AMSET without the carriers' screening of phonons (r2SCAN's bands fitted to HSE06's, with spin-orbit coupling) run on Cd4BeTe5 (space group I-4, tetragonal) finished: thermoelectric power from AMSET for 10¹⁹ electrons/cm³ at 900 K = -188 μV/K, Fröhlich scattering rate for electrons in the pristine material at 900 K = 96.3 per ps, polar optical phonon (POP) fraction of intrinsic electron scattering at 900 K = 94 %, n-type electrical conductivity from AMSET at a carrier density of 10¹⁹ cm⁻³ and T = 900 K = 142 S/cm